[r²SCAN] Cs2La2SSe3 (P3m1), +1.5% biaxial strain in the (0001) plane, other dimensions held: static dielectric constant = 12.6
[r²SCAN + SOC] ordered Ga0.75Al0.25P (P-43m): undoped Seebeck coefficient with scattering by density of states (900 K) = -150 μV/K
[r²SCAN with HSE06 band edges] BaLa2PtO5 (P4/mbm), magnesium-on-lanthanum substitution (remark: further charges may be stable): transition level above valence band (0/-1) = 0.57 eV, transition level below conduction band (0/-1) = 3.10 eV
[r²SCAN+rVV10 shifted to the HSE06 gap] Cs3TlBr4 (P2/c): onset of direct absorption at 1 per μm = 4.88 eV, calculated onset above band gap = 0.13 eV, onset of direct absorption at 10 per μm = 5.14 eV, direct absorption at 589 nm = 0.00 per μm, efficiency of an ideal solar cell 0.5 μm thick by direct absorption = 0.0 %
[r²SCAN+rVV10] NaI (Fm-3m), at 300 K: cubic forces at classical thermal displacements percent of harmonic = 30, four phonon percent of heat carrying phonons scattering = 32, tunnelling percent of conductivity = 3
[DD-RSH-CAM] 4H-silicon carbide, strontium-on-carbon substitution, site 2a at 0 0 0.19 (remark: further charges may be stable): transition level above valence band (+1/-1) = 2.82 eV, transition level below conduction band (+1/-1) = 0.54 eV
[r²SCAN] Mg2RuIn (Imm2): elastic constant (C11) = 144 GPa, elastic constant (C12) = 72.3 GPa, elastic constant (C13) = 85.3 GPa, elastic constant (C22) = 176 GPa, elastic constant (C23) = 2.0 GPa, elastic constant (C33) = 171 GPa
[r²SCAN+rVV10] Np3Te4 (I-43d): plasma frequency = 1.26 eV, rms Fermi velocity = 1.80 ×10⁵ m/s, resistivity times mean free path = 59.3 ×10⁻¹⁶ Ω m², spin polarisation of current = 100 %
[r²SCAN] Cs2Pa3PuO12 (R-3m): electron density of states mass = 20 m_e, effective density of conduction states at 300 K = 2.3e+21 per cm³, distance to the next conduction band of its spin = 0.00 eV, hole mass = 2.8 m_e, hole density of states mass = 2.7 m_e, effective density of valence states at 300 K = 1.1e+20 per cm³
[r²SCAN] Ca3Pt2Ga2 (Pbcm): bulk modulus = 68 GPa
[LAK] tetragonal cesium superoxide: lattice constant a = 4.381 Å, lattice constant c = 7.298 Å [experiment: a = 6.29 Å (CaC2 type, larger face-centred tetragonal cell)]
[r²SCAN] YPdAl4Ge2 (R-3m): reflectance (450 nm) = 54 %, reflectance (550 nm) = 54 %, reflectance (633 nm) = 50 %, reflectance (650 nm) = 49 %
[r²SCAN+rVV10] C8H12HgN2S2 (C2/c): nearest neighbours (N–H) = 1.02 Å, nearest neighbours (H–C) = 1.08 Å, nearest neighbours (C–C) = 1.39 Å, nearest neighbours (C–S) = 1.77 Å, nearest neighbours (Hg–S) = 2.42 Å
[r²SCAN] MgIn4Sn3 (Immm): reflectance (450 nm) = 85 %, reflectance (550 nm) = 84 %, reflectance (633 nm) = 85 %, reflectance (650 nm) = 85 %
[r²SCAN+rVV10] VSn2PtSe8 (P3m1), -1.6% uniaxial strain along [0001]: density of states within about 0.4 eV of the Fermi level = 0.290 states/eV per atom, spin polarisation near the Fermi level = 67.68 %, largest spin moment on one atom = 1.708 μB
[r²SCAN] In2USnO8 (Cmmm): electron mass (along b) = 19 m_e, electron mass (along a) = 38 m_e
[r²SCAN+rVV10] LaAmCl4 (C2/c): volume = 26.8 Å³ per atom
[r²SCAN] ordered Ba0.125Sr0.75Ca0.125 (Pm-3): cohesive energy = 1.81 eV/atom, density = 2.60 g/cm³
[r²SCAN+rVV10] Fe(C4H4N8)(SCN)2·2H2O (P-1): energy above hull = 336 meV/atom, cohesive energy = 4.52 eV/atom, density = 1.95 g/cm³
[r²SCAN+U] Ca2Co3O8 (P-1): volume = 11.1 Å³ per atom
[r²SCAN] Pr4Si3S12 (R3c): electron density of states mass = 2.9 m_e, effective density of conduction states at 300 K = 1.3e+20 per cm³, distance to the next conduction band = 0.34 eV, hole mass = 2.7 m_e, hole density of states mass = 3.0 m_e, effective density of valence states at 300 K = 1.3e+20 per cm³
[r²SCAN+rVV10 shifted to the HSE06 gap] TlYZnSe3 (Cmcm): onset of direct absorption at 1 per μm = 2.84 eV, calculated onset above band gap = 0.12 eV, onset of direct absorption at 10 per μm = 3.34 eV, direct absorption at 589 nm = 0.00 per μm, efficiency of an ideal solar cell 0.5 μm thick by direct absorption = 6.2 %
[MS1] ordered GeS0.5Se0.25Te0.25 (R3m), R3m order with 10% unlike pairs: density of states within about 0.4 eV of the Fermi level = 0.061 states/eV per atom
[r²SCAN] MgIn5O8 (F-43m): resistivity at 300 K of a square wire 8 nm wide in r2SCAN, with any correction for spin-orbit coupling = 79.9 μΩ cm, Drude lifetime of the electrons at 300 K in r2SCAN, with any correction for spin-orbit coupling = 13.8 fs, phonon-limited resistivity at 77 K by Ziman's formula in r2SCAN, with any correction for spin-orbit coupling = 2.01 μΩ cm, plasma energy in r2SCAN, with any correction for spin-orbit coupling = 2.89 eV, rise of the phonon-limited resistivity with temperature at 300 K = 0.462 % per K, ratio of the highest to the lowest resistivity by direction in r2SCAN, with any correction for spin-orbit coupling = 1.00